{"compound": "monoclinic Ca2GaGeP", "space_group": "#11", "system": "n-type carriers", "method": "HSE06 + spin-orbit coupling", "Seebeck coefficient at 600 K and a carrier concentration of 1e+19 cm⁻³ [μV/K]": -366, "Seebeck coefficient at 600 K and a carrier concentration of 1e+20 cm⁻³ [μV/K]": -250, "Seebeck coefficient at 600 K and a carrier concentration of 1e+21 cm⁻³ [μV/K]": -86}
{"compound": "beta-Si3N4", "space_group": "P63/m", "system": "electrons", "method": "HSE06 + spin-orbit coupling", "Seebeck coefficient at 600 K and a carrier concentration of 1e+18 cm⁻³ [μV/K]": -564, "Seebeck coefficient at 600 K and a carrier concentration of 1e+19 cm⁻³ [μV/K]": -368, "Seebeck coefficient at 600 K and a carrier concentration of 1e+20 cm⁻³ [μV/K]": -194, "Seebeck coefficient at 600 K and a carrier concentration of 1e+21 cm⁻³ [μV/K]": -120}
{"compound": "monoclinic AgBSe2", "space_group": "#15", "system": "n-type carriers", "method": "HSE06 + spin-orbit coupling", "Seebeck coefficient at 600 K and a carrier concentration of 1e+18 cm⁻³ [μV/K]": -650, "Seebeck coefficient at 600 K and a carrier concentration of 1e+19 cm⁻³ [μV/K]": -453, "Seebeck coefficient at 600 K and a carrier concentration of 1e+20 cm⁻³ [μV/K]": -262, "Seebeck coefficient at 600 K and a carrier concentration of 1e+21 cm⁻³ [μV/K]": -106}
{"compound": "rhombohedral MgCdS2", "space_group": "#160", "system": "n-type carriers", "method": "HSE06 + spin-orbit coupling", "Seebeck coefficient at 600 K and a carrier concentration of 1e+18 cm⁻³ [μV/K]": -391, "Seebeck coefficient at 600 K and a carrier concentration of 1e+19 cm⁻³ [μV/K]": -202, "Seebeck coefficient at 600 K and a carrier concentration of 1e+20 cm⁻³ [μV/K]": -65}
{"compound": "orthorhombic Zn(AsF6)F", "space_group": "#74", "system": "free holes", "method": "r2SCAN + spin-orbit coupling", "Seebeck coefficient at 600 K and a carrier concentration of 1e+18 cm⁻³ [μV/K]": 730, "Seebeck coefficient at 600 K and a carrier concentration of 1e+19 cm⁻³ [μV/K]": 531, "Seebeck coefficient at 600 K and a carrier concentration of 1e+20 cm⁻³ [μV/K]": 334, "Seebeck coefficient at 600 K and a carrier concentration of 1e+21 cm⁻³ [μV/K]": 147}
{"compound": "triclinic Sr4PdTi3O12", "space_group": "#2", "system": "n-type carriers", "method": "HSE06 + spin-orbit coupling", "Seebeck coefficient at 600 K and a carrier concentration of 1e+18 cm⁻³ [μV/K]": -540, "Seebeck coefficient at 600 K and a carrier concentration of 1e+19 cm⁻³ [μV/K]": -342, "Seebeck coefficient at 600 K and a carrier concentration of 1e+20 cm⁻³ [μV/K]": -151, "Seebeck coefficient at 600 K and a carrier concentration of 1e+21 cm⁻³ [μV/K]": -65}
{"compound": "MgSc2SnO6", "space_group": "R3", "system": "electrons", "method": "r2SCAN + spin-orbit coupling", "Seebeck coefficient at 600 K and a carrier concentration of 1e+18 cm⁻³ [μV/K]": -516, "Seebeck coefficient at 600 K and a carrier concentration of 1e+19 cm⁻³ [μV/K]": -319, "Seebeck coefficient at 600 K and a carrier concentration of 1e+20 cm⁻³ [μV/K]": -142, "Seebeck coefficient at 600 K and a carrier concentration of 1e+21 cm⁻³ [μV/K]": -38}
{"compound": "BiSc3(BO3)4", "space_group": "R32", "system": "holes", "method": "r2SCAN + spin-orbit coupling", "Seebeck coefficient at 600 K and a carrier concentration of 1e+18 cm⁻³ [μV/K]": 754, "Seebeck coefficient at 600 K and a carrier concentration of 1e+19 cm⁻³ [μV/K]": 555, "Seebeck coefficient at 600 K and a carrier concentration of 1e+20 cm⁻³ [μV/K]": 357, "Seebeck coefficient at 600 K and a carrier concentration of 1e+21 cm⁻³ [μV/K]": 160}
{"compound": "C6H6N4O3Pb", "space_group": "P-1", "system": "holes", "method": "HSE06 + spin-orbit coupling", "Seebeck coefficient at 600 K and a carrier concentration of 1e+18 cm⁻³ [μV/K]": 749, "Seebeck coefficient at 600 K and a carrier concentration of 1e+19 cm⁻³ [μV/K]": 550, "Seebeck coefficient at 600 K and a carrier concentration of 1e+20 cm⁻³ [μV/K]": 351, "Seebeck coefficient at 600 K and a carrier concentration of 1e+21 cm⁻³ [μV/K]": 147}
{"compound": "hexagonal SrTa4O11", "space_group": "#182", "system": "n-type carriers", "method": "r2SCAN + spin-orbit coupling", "Seebeck coefficient at 600 K and a carrier concentration of 1e+18 cm⁻³ [μV/K]": -706, "Seebeck coefficient at 600 K and a carrier concentration of 1e+19 cm⁻³ [μV/K]": -508, "Seebeck coefficient at 600 K and a carrier concentration of 1e+20 cm⁻³ [μV/K]": -312, "Seebeck coefficient at 600 K and a carrier concentration of 1e+21 cm⁻³ [μV/K]": -128}
{"compound": "tetragonal BiMgO2F", "space_group": "#99", "system": "free holes", "method": "r2SCAN + spin-orbit coupling", "Seebeck coefficient at 600 K and a carrier concentration of 1e+18 cm⁻³ [μV/K]": 830, "Seebeck coefficient at 600 K and a carrier concentration of 1e+19 cm⁻³ [μV/K]": 631, "Seebeck coefficient at 600 K and a carrier concentration of 1e+20 cm⁻³ [μV/K]": 434, "Seebeck coefficient at 600 K and a carrier concentration of 1e+21 cm⁻³ [μV/K]": 242}
{"compound": "GaAlP2", "space_group": "P-4m2", "system": "holes", "method": "HSE06 + spin-orbit coupling", "Seebeck coefficient at 600 K and a carrier concentration of 1e+18 cm⁻³ [μV/K]": 652, "Seebeck coefficient at 600 K and a carrier concentration of 1e+19 cm⁻³ [μV/K]": 454, "Seebeck coefficient at 600 K and a carrier concentration of 1e+20 cm⁻³ [μV/K]": 262, "Seebeck coefficient at 600 K and a carrier concentration of 1e+21 cm⁻³ [μV/K]": 98}
{"compound": "triclinic Au3ScO6", "space_group": "#2", "system": "n-type carriers", "method": "r2SCAN + spin-orbit coupling", "remark": "The undoped crystal's own electrons and holes change the coefficient by 10 μV/K or more up to 10¹⁸ per cm³ at 900 K, and the second set's often at heavier doping and lower temperature too. Those values hang on the gap, and on giving electrons and holes the same relaxation time. r2SCAN usually makes a gap too narrow. HSE06 gives these bands a gap of 2.52 eV", "Seebeck coefficient at 600 K and a carrier concentration of 1e+18 cm⁻³ [μV/K]": -780, "Seebeck coefficient at 600 K and a carrier concentration of 1e+19 cm⁻³ [μV/K]": -581, "Seebeck coefficient at 600 K and a carrier concentration of 1e+20 cm⁻³ [μV/K]": -383, "Seebeck coefficient at 600 K and a carrier concentration of 1e+21 cm⁻³ [μV/K]": -186}
{"compound": "hexagonal BaHgSn", "space_group": "#194", "system": "free holes", "method": "r2SCAN + spin-orbit coupling", "remark": "The undoped crystal's own electrons and holes change the coefficient by 10 μV/K or more up to 10²⁰ per cm³ at 300 K, up to 10²⁰ at 600 K and up to 10²⁰ at 900 K, and the second set's often at heavier doping and lower temperature too. Those values, of which some even have their sign reversed, hang on the overlap, and on giving electrons and holes the same relaxation time. r2SCAN can close a real gap", "Seebeck coefficient at 600 K and a carrier concentration of 1e+18 cm⁻³ [μV/K]": -19, "Seebeck coefficient at 600 K and a carrier concentration of 1e+19 cm⁻³ [μV/K]": -17, "Seebeck coefficient at 600 K and a carrier concentration of 1e+20 cm⁻³ [μV/K]": 1, "Seebeck coefficient at 600 K and a carrier concentration of 1e+21 cm⁻³ [μV/K]": 44}
{"compound": "monoclinic LaTiTaO6", "space_group": "#5", "system": "n-type carriers", "method": "HSE06 + spin-orbit coupling", "remark": "The electrons are so heavy that they may hop rather than move in bands, which the calculation assumes", "Seebeck coefficient at 600 K and a carrier concentration of 1e+18 cm⁻³ [μV/K]": -798, "Seebeck coefficient at 600 K and a carrier concentration of 1e+19 cm⁻³ [μV/K]": -600, "Seebeck coefficient at 600 K and a carrier concentration of 1e+20 cm⁻³ [μV/K]": -402, "Seebeck coefficient at 600 K and a carrier concentration of 1e+21 cm⁻³ [μV/K]": -206}
{"compound": "Ba2ScTaS6", "space_group": "P21/c", "system": "electrons", "method": "r2SCAN + spin-orbit coupling", "remark": "The undoped crystal's own electrons and holes change the coefficient by 10 μV/K or more up to 10¹⁸ per cm³ at 900 K, and the second set's often at heavier doping and lower temperature too. Those values hang on the gap, and on giving electrons and holes the same relaxation time. r2SCAN usually makes a gap too narrow. HSE06 gives these bands a gap of 1.47 eV", "Seebeck coefficient at 600 K and a carrier concentration of 1e+18 cm⁻³ [μV/K]": -655, "Seebeck coefficient at 600 K and a carrier concentration of 1e+19 cm⁻³ [μV/K]": -457, "Seebeck coefficient at 600 K and a carrier concentration of 1e+20 cm⁻³ [μV/K]": -262, "Seebeck coefficient at 600 K and a carrier concentration of 1e+21 cm⁻³ [μV/K]": -83}